Task: estimate the r2SCAN+U, by a search for non-collinear orders result for MoTcO5 [#5].
Answer: total magnetic moment allowing for noncollinear order 0.00 μB per formula unit